DFT results

With DFT-r2SCAN, we obtain for Sc2Fe3Ge (scandium iron germanide) [P6_3/mmc] a net magnetic moment of 0.00 μB per atom.
With r2SCAN+rVV10, we obtain for C10H12CoN2O6S [C2/c] a field gradient Vzz (N) of -7.05 ×10²¹ V/m², a field gradient's asymmetry (N) of 0.11, a quadrupole coupling size (N) of 3.48 MHz, a highest NQR line (N) of 2.71 MHz, a field gradient Vzz (Co) of 13.6 ×10²¹ V/m² and a field gradient's asymmetry (Co) of 0.38.
Calculations on YTiF6 [Fm-3m] with PET-OMat-S (machine-learned potential) yield a lowest optical phonon at the zone centre (negative if imaginary) of 41.67 cm⁻¹.
With HSE06 with spin–orbit coupling, we obtain for holes in the valence band of BaSn intermetallic [Cmcm] a Seebeck coefficient at 600 K (doping 1e+18 per cm³) of -6 μV/K, a Seebeck coefficient at 600 K (doping 1e+19 per cm³) of -5 μV/K, a Seebeck coefficient at 600 K (doping 1e+20 per cm³) of -3 μV/K and a Seebeck coefficient at 600 K (doping 1e+21 per cm³) of 10 μV/K.